Simulation summary

compound & space group & theory & result \\
\hline
TaNb$_6$Mo$_5$ & Cmmm & DFT (r2SCAN) & real part ε$_1$ of the complex permittivity for 633 nm light -3.2; absorptive part ε$_2$ of the complex permittivity for 633 nm light 21 \\
NaGaWO$_5$ & C2/c & DFT (r2SCAN) & average partial charge on sodium by Bader partitioning 0.91 e; average partial charge on gallium by Bader partitioning 1.98 e; average partial charge on tungsten by Bader partitioning 3.23 e; average partial charge on oxygen by Bader partitioning -1.22 e \\
Mo$_3$Rh$_4$ & Immm & DFT (r2SCAN) & energy width ΔE of the hyperbolic window 0.00 eV; mean interband ε″ (800–2500 nm) 63 \\
Nb$_2$VSe$_9$ & P2$_1$/m & r2SCAN+rVV10 & theoretical density 6.12 g/cm3; energy relative to competing phases 14 meV atom⁻¹; atomization energy per atom 4.31 eV/atom; density of states at the Fermi level 0.26 per eV per atom \\